When electrons in SrAg2SnSe4 (I222) is calculated with HSE06 + SOC, the Seebeck coefficient at 600 K and a carrier concentration of 1e+18 cm⁻³ is -413 μV/K, the Seebeck coefficient at 600 K and a carrier concentration of 1e+19 cm⁻³ is -224 μV/K and the Seebeck coefficient at 600 K and a carrier concentration of 1e+20 cm⁻³ is -85 μV/K.
When monoclinic Bi2Ag2NaRb3 (Pm, No. 6) is calculated with r²SCAN+rVV10 shifted to the HSE06 gap, the calculated excess of the optical onset over the energy gap is 0.44 eV, the direct absorption onset at α = 10 μm⁻¹ is 1.90 eV, the linear absorption coefficient (direct transitions, 589 nm) is 27 per μm and the η_max of an ideal 0.5 μm thick solar cell (direct transitions only) is 21.6 %.
When La2PdAu3 (Pmm2) is calculated with r2SCAN meta-GGA (remark: elastically unstable), the elastic modulus c44 is 3.8 GPa, the elastic modulus c55 is -0.7 GPa and the elastic modulus c66 is 27.9 GPa.
When orthorhombic lanthanum yttrium oxide (Imma, No. 74) is calculated with r²SCAN + SOC, the VB spin splitting is 0.00 meV, the VB spin-splitting coefficient α is 0.00 eV Å, the spin splitting of the conduction band is 0.00 meV and the spin-splitting parameter α of the conduction band is 0.00 eV Å.
When O vacancy in Ba2LaBiO6 (C2/m) (site 4i at 0.27 0 0.19, in the growth that favours it most) is calculated with r²SCAN with HSE06 band edges (remark: further charges may be stable), the formation energy (E_F = E_g/2) is 0.48 eV.
We ran DFT (PBEsol) on ScHfMo4 (F-43m) (at 2.5 GPa) and found that its lowest Γ-point phonon frequency excluding acoustic modes (imaginary reported as negative) is 141.6 cm⁻¹.
When monoclinic AlAg5S4 (P2_1, No. 4) is calculated with r²SCAN+rVV10, the mean atomic volume is 19.5 Å3/atom.
We ran r2SCAN meta-GGA on tetragonal Fe3Mn(212) (P4/mmm, No. 123) and found that its surface energy σ is 2.39 J/m².
We ran r²SCAN with HSE06 band edges on Zn_Al in tetragonal AlZn2CuS4 (I-42m, No. 121) (optimal growth conditions for forming the defect) (remark: further charges may be stable) and found that its formation energy (E_F = E_g/2) is -0.16 eV.
When C15b Ni4MgPr is calculated with r2SCAN meta-GGA, the upper limit of the phonon spectrum is 266 cm⁻¹, the phonon band center is 171 cm⁻¹, the first-moment Debye temperature is 328 K, the maximum phonon gap width Δω_max is 9 cm⁻¹, the zero-point energy is 31.8 meV per atom and the gravimetric heat capacity at constant volume (298 K) is 0.352 J/(g K).
When trigonal ZnHg2Tl3F9 (P-3m1, No. 164) is calculated with HSE06 hybrid DFT, the calculated minimum direct band gap is 4.27 eV, the calculated band gap with SOC is 4.13 eV and the calculated lowest direct bandgap including spin-orbit interaction is 4.16 eV.
When CaAg6Ge2 (P-3m1) is calculated with r²SCAN+rVV10, the plasma frequency along the a axis is 5.48 eV, the ħω_p,b is 5.48 eV, the ω_p,c is 2.17 eV and the largest principal plasma frequency is 5.48 eV.
We ran r²SCAN+rVV10 with HSE06 band edges on the P-3m1 HfS2(0001)/R-3m RbPrSe2(10-14) heterointerface (remark: 4f levels left out) and found that its VBO (HfS2 − RbPrSe2) is -1.26 eV and its CBO (HfS2 − RbPrSe2) is -1.93 eV.
We ran r²SCAN+rVV10 on Rb2U3S6 (C2/m) and found that its magnitude of the U spin magnetic moment with spin-orbit coupling is 2.22 μB and its total spin magnetic moment with spin-orbit coupling is 7.65 μB per formula unit.
We ran r²SCAN+SOC on hexagonal Al2PtIrMg4 (P-6m2, No. 187) and found that its N(E) within ~0.2 eV of E_F is 0.416 states/eV per atom.
We ran r²SCAN shifted to the HSE06 gap on rhombohedral PuTlLi2O6 (R3, No. 146) and found that its calculated excess of the optical onset over the energy gap is 0.43 eV, its direct absorption onset at α = 10 μm⁻¹ is 3.02 eV, its linear absorption coefficient (direct transitions, 589 nm) is 0.00 per μm and its η_max of an ideal 0.5 μm thick solar cell (direct transitions only) is 9.2 %.